Sc4W2Al3C3 (space group C2/c) by r2SCAN meta-GGA => formation enthalpy -0.54 eV/atom
PtSnSe (space group Pca2_1), hole carriers by HSE06 + SOC => peak relaxation-time-normalized power factor at 300 K 24 ×10¹⁰ W/(m K² s), peak relaxation-time-normalized power factor at 600 K 58 ×10¹⁰ W/(m K² s), peak relaxation-time-normalized power factor at 900 K 82 ×10¹⁰ W/(m K² s)
La7GdO12 (space group I2_12_12_1) by r2SCAN meta-GGA => width of the fully spin-polarized energy window below the VBM 0.02 eV, spin splitting between the conduction band edges 0.02 eV
GeVI4 (space group C2/m) by HSE06 hybrid DFT => computed band-gap energy 2.62 eV
FeSeS (space group P2/m) by r2SCAN shifted to the HSE06 gap => refractive index for 589 nm light polarised parallel to the b-axis 4.69, refractive index at 589 nm at 33° to the c axis 4.96, principal refractive index at 589 nm (31° from a) 6.28
ZrWGe (space group P-62m) by DFT (PBEsol) (remark: doubtful) => room-temperature resistivity 170.6 μΩ-cm
hexagonal Mn5Si3 (space group P63/mcm) by BLYP => total magnetic moment per atom 1.48 μB per atom
KNaPuCl6 (space group Cm), (001) in-plane biaxial strain of +3%, no out-of-plane cell relaxation by BEEF-vdW => computed band-gap energy 0.59 eV
Sc8C3OS4 (space group R-3m) by r2SCAN meta-GGA => volume per atom 14.9 Å3/atom
HfWRuC (space group P-6m2) by SCAN => formation enthalpy -0.30 eV/atom
K4SnPbSe2Te2 (space group Pm) by WC (remark: doubtful: it includes the strain energy of another functional's geometry) => enthalpy of mixing ΔH_mix from the P21/m end members K2PbSeTe and K2SnSeTe 0.245 meV atom⁻¹
LiInC (space group P63/mmc) by r2SCAN meta-GGA => directional harmonic mean hole mass ⟨1/mh*⟩⁻¹ 0.097 m₀